{"compound": "Y2Co3Si5", "space_group": "Ibam", "method": "r²SCAN", "net spin moment [μ_B/atom]": 0.1}